Calculated properties

Formula & Space group & Functional & Remark & Result \\
\hline
K3GdSb2O6 & P-3m1 & r2SCAN meta-GGA & - & energy above hull 0.0 meV/atom; cohesive energy 4.54 eV/atom; density 4.46 g/cm³; formation energy with spin-orbit coupling -2.144 eV/atom \\
LaPrNd$_{2}$O$_{4}$Se$_{3}$ & Amm2 & r2SCAN meta-GGA & 4f levels left out & energy above hull 0.0 meV/atom; density 6.41 g/cm³ \\